Computed values

GGA-PBEsol predicts that monoclinic Y9HgTaW5O32 (space group P2) has an E_form of -2.93 eV atom⁻¹.
RPA@r2SCAN predicts that trigonal silver aluminium selenide (AgAlSe2) (space group P3m1) has an E_form of -0.71 eV atom⁻¹.
r²SCAN predicts that hexagonal potassium lanthanum sulfide (KLaS2) (space group P63/mmc) has an E_form of -2.21 eV atom⁻¹.
r2SCAN+rVV10 gives orthorhombic Zr2Se3S (space group Pmn21) an E_form of -1.62 eV atom⁻¹.
r²SCAN gives tetragonal MoCu4 (space group I4/m) an E_form of 0.33 eV atom⁻¹.
r²SCAN gives orthorhombic ZrCoAl2 (space group Pnma) an E_form of -0.52 eV atom⁻¹.
r2SCAN-L predicts that monoclinic potassium lead chloride (KPb2Cl5) (space group P21/c) (remark: it relaxed far from the starting structure) has an E_form of -1.60 eV atom⁻¹.
r2SCAN+rVV10 predicts that SnTeS (space group P21/c) has an E_form of -0.27 eV atom⁻¹.
r²SCAN gives cubic MgMnRhPt (space group F-43m) an E_form of -0.66 eV atom⁻¹.
RPA@r2SCAN predicts that rhombohedral PbSrSTe (space group R3m) has an E_form of -1.39 eV atom⁻¹.
r²SCAN predicts that orthorhombic TmCoSi2 (space group Cmcm) has an E_form of -0.75 eV atom⁻¹.
r²SCAN gives orthorhombic Sn2Cd2SeTe3 (space group Cmmm) an E_form of -0.37 eV atom⁻¹.
OFR2 gives orthorhombic Sc3Ni4Ge2Si2 (space group Immm) (remark: doubtful: it includes the strain energy of another functional's geometry) an E_form of -0.85 eV atom⁻¹.
r2SCAN+rVV10 gives Ca4BiAsI2 (space group P2/m) an E_form of -1.49 eV atom⁻¹.
r2SCAN-L gives cubic HfFeRhIn (space group F-43m) an E_form of -0.41 eV atom⁻¹.
r2SCAN+rVV10 gives triclinic NiSi2S5 (space group P-1) an E_form of -0.60 eV atom⁻¹.